Computed values

r²SCAN run on As1 B2 P1 (#122) finished: volume of the conventional unit cell (Z = 4) = 201.9 Å³, volume per atom = 12.62 Å³
r²SCAN run on iron aluminum germanide (FeAl6Ge2) (#189) finished: volume of the conventional unit cell (Z = 1) = 142.2 Å³, volume per atom = 15.80 Å³
rev-vdW-DF2 run on Se2Te (C2) finished: volume of the conventional unit cell (6 atoms) = 164.9 Å³
r²SCAN run on intermetallic AgAuGa8 (#21) finished: volume of the conventional unit cell (Z = 2) = 369.4 Å³
r²SCAN run on Mg6SiO8 (Fm-3m) finished: volume of the conventional unit cell (Z = 4) = 573.0 Å³, volume per atom = 9.550 Å³
MACE-MPA-0 (machine-learned potential) run on LiInTe2 (R-3m) finished: volume of the conventional unit cell (hexagonal axes, Z = 3) = 331.2 Å³, volume per atom = 27.60 Å³
Tersoff (force field) run on C1 Si4 (#12) (remark: doubtful: it relaxed to a cell whose proportions differ from the given one's by over 8%) finished: volume of the conventional unit cell = 312.3 Å³, number of atoms in the cell = 20
GGA-PBE run on lithium strontium niobium sulfide (LiSrNbS4) (#82) finished: volume of the conventional unit cell = 354.9 Å³, number of atoms in the cell = 14, volume per atom = 25.35 Å³
GGA-PBEsol run on intermetallic Sc3Au2Cu (#123) finished: volume of the conventional unit cell (Z = 1) = 108.8 Å³
SevenNet-0 (machine-learned potential) run on yttrium scandium gallium nitride (YSc2Ga3N6) (#156) finished: volume of the conventional unit cell = 134.2 Å³, number of atoms in the cell = 12, volume per atom = 11.18 Å³
r²SCAN run on barium strontium magnesium nitride (Ba2SrMg6N6) (#162) finished: volume of the conventional unit cell = 228.9 Å³, number of formula units Z = 1
r²SCAN run on intermetallic Mg8Pd2Au (#12) finished: volume of the conventional unit cell = 418.2 Å³, number of formula units Z = 2, volume per atom = 19.01 Å³